First-principles data

* MgZnSi2P4 (space group P21): SevenNet-l3i5 (machine-learned potential) unit cell volume 326.3 Å³, number of atoms in the cell 16, volume per atom 20.39 Å³